Calculated properties

According to r²SCAN with spin–orbit coupling, SrAu2GeSe4 (I222) (remark: The undoped crystal's own electrons and holes change the coefficient by 10 μV/K or more up to 10¹⁸ per cm³ at 900 K, and the second set's often at heavier doping and lower temperature too. Those values hang on the gap, and on giving electrons and holes the same relaxation time. r2SCAN usually makes a gap too narrow. HSE06 gives these bands a gap of 1.11 eV) has a σ_a/τ (undoped, 600 K) of 0.0027 ×10¹⁸ per Ω m s, a σ_a/τ (undoped, 900 K) of 0.052 ×10¹⁸ per Ω m s, a ratio of b-axis electrical conductivity to relaxation time at 600 K without doping of 0.0040 ×10¹⁸ per Ω m s, a ratio of b-axis electrical conductivity to relaxation time at 900 K without doping of 0.070 ×10¹⁸ per Ω m s, an undoped electrical conductivity over relaxation time along the c axis at 600 K of 0.0048 ×10¹⁸ per Ω m s and an undoped electrical conductivity over relaxation time along the c axis at 900 K of 0.087 ×10¹⁸ per Ω m s. At the r²SCAN with spin–orbit coupling level, CuCd2GaSe4 (I-42m, #121) (remark: The undoped crystal's own electrons and holes change the coefficient by 10 μV/K or more up to 10¹⁸ per cm³ at 600 K and up to 10¹⁹ at 900 K, and the second set's often at heavier doping and lower temperature too. Those values, of which some even have their sign reversed, hang on the gap, and on giving electrons and holes the same relaxation time. r2SCAN usually makes a gap too narrow. HSE06 gives these bands a gap of 1.29 eV) shows an undoped electrical conductivity over relaxation time at 300 K of 3.3e-05 ×10¹⁸ per Ω m s, an undoped electrical conductivity over relaxation time at 600 K of 0.023 ×10¹⁸ per Ω m s and an undoped electrical conductivity over relaxation time at 900 K of 0.26 ×10¹⁸ per Ω m s.